With HSE06, we obtain for AgAl₃As₂Te₂ (space group #115) (carriers: electrons) a smallest vertical energy difference, up to 5 eV, between the electron band and the next band near the conduction band edge in HSE06 of 0.10 eV.